Crystal, Space group, Functional, Result, measured
C5H9ClI5N5O, #2, r2SCAN+rVV10, energy above hull (E_hull) 101 meV/atom; cohesive energy (E_coh) 3.95 eV per atom; ρ 3.23 g/cm^3; formation energy per atom including spin-orbit coupling -0.293 eV per atom, -
Mg2FeI6, #12, r2SCAN+U+rVV10, energy above hull (E_hull) 2 meV/atom; ρ 4.75 g/cm^3; formation energy per atom including spin-orbit coupling -0.938 eV per atom, -
Rb2MgNp3O12, #166, r²SCAN, energy above hull (E_hull) 44 meV/atom; cohesive energy (E_coh) 5.53 eV per atom; ρ 5.85 g/cm^3; formation energy per atom including spin-orbit coupling -2.784 eV per atom, -
MgMnF6, #148, r2SCAN+U, energy above hull (E_hull) 0.0 meV/atom; ρ 3.43 g/cm^3, "density = 3.39 g/cm³ (LiSbF6 type, X-ray density)"
vanadyl arsenate (VO(AsO4)), #33, r²SCAN, energy above hull (E_hull) 66 meV/atom; cohesive energy (E_coh) 4.91 eV per atom; ρ 3.62 g/cm^3, -
Rb4Ac3PuO8, #166, r²SCAN, energy above hull (E_hull) 23 meV/atom; cohesive energy (E_coh) 5.19 eV per atom; ρ 7.01 g/cm^3; formation energy per atom including spin-orbit coupling -2.711 eV per atom, -
RbCuMgS2, #67, r2SCAN+rVV10, energy above hull (E_hull) 12 meV/atom; cohesive energy (E_coh) 3.77 eV per atom; ρ 3.33 g/cm^3, -
C13H12Br2N2OZn, #2, r2SCAN+rVV10, energy above hull (E_hull) 255 meV/atom; cohesive energy (E_coh) 4.81 eV per atom; ρ 2.05 g/cm^3, -
Cd4ZnTe5, R3m, r2SCAN+rVV10, energy above hull (E_hull) 14 meV/atom; cohesive energy (E_coh) 2.46 eV per atom; ρ 5.75 g/cm^3; formation energy per atom including spin-orbit coupling -0.499 eV per atom, -
K2NaScF6, #87, r²SCAN, energy above hull (E_hull) 0.0 meV/atom; cohesive energy (E_coh) 4.79 eV per atom; ρ 2.89 g/cm^3, -
MnTiVSe4, #8, r²SCAN, energy above hull (E_hull) 0.0 meV/atom; cohesive energy (E_coh) 4.39 eV per atom; ρ 5.47 g/cm^3, -
Sr3YCrO6, #167, r2SCAN+U, energy above hull (E_hull) 0.0 meV/atom; ρ 5.34 g/cm^3, -